Computed values

ErSi on Ga2AsP(001) was studied in r2SCAN with HSE06 band edges (remark: this method failed a lab check: a barrier's change between two contacts on one III–V crystal; this method failed a lab check: a barrier's change between two nitrides or other such compounds on Si or Ge; 4f levels left out), where its n-type Schottky barrier equals 0.65 eV and its p-type Schottky barrier equals 1.16 eV.
Within r2SCAN+rVV10 with HSE06 band edges, monolayer Sb2Te3 on graphite (remark: this method failed a lab check: a barrier's change between two contacts, against spectra) is found to have an n-type Schottky barrier of 0.202 eV and a p-type Schottky barrier of 0.532 eV.
Ti3Cu4 on AlN (10-10) was studied in r2SCAN with HSE06 band edges (remark: this method failed its lab check), where its n-type Schottky barrier equals 2.37 eV and its p-type Schottky barrier equals 3.24 eV.
Sc5Sn3 on AlGaSb2(110) was studied in r2SCAN with HSE06 band edges (remark: this method failed its lab check), where its n-type Schottky barrier equals 0.37 eV and its p-type Schottky barrier equals 0.47 eV.